{"formula": "Eu₃Ca₂Br₄F₆", "sg": "I4mm", "xc": "r2SCAN+rVV10", "remark": "the magnetic order is undecided", "net magnetic moment [μB per formula unit]": 21.0}